SrMo₆S₈ (space group R-3, rhombohedral) was studied in r2SCAN, where its formation energy equals -1.1 eV per atom.